Formula & Symmetry & Case & Functional & a-axis lattice thermal conductivity of a single 100 nm grain [W/mK] & Single-grain lattice thermal conductivity κ_l (b axis, 100 nm grain) [W/mK] & Lattice thermal conductivity along the c axis within a single 100 nm grain [W/mK] \\
\hline
tetragonal RbInTe2 & I4/mcm & evaluated at temperature T = 300 K & r2SCAN+rVV10 & 0.76 & 0.76 & 1.8 \\